Calculations on a missing oxygen atom (v_{O}) in ordered Ba0.8Sr0.2SnO3 (R-3m) (crystallographic site 9e at (0.5, 0, 0), synthesis conditions most favoring the defect) with r2SCAN with HSE06 band edges (remark: further charges may be stable; The perfect crystal gains by a distortion that a defect or a carrier set off in another calculation, so it is probably unstable at 0 K, and these numbers are for the undistorted form) yield a defect formation energy with E_F halfway between the VBM and CBM of -1.23 eV.
With r2SCAN with HSE06 band edges, we obtain for a lithium substitutional on zinc (Li_{Zn}) in Ba3N2OZn (P4/mmm) (growth conditions giving the lowest defect formation energy) a defect formation energy with E_F halfway between the VBM and CBM of 1.44 eV.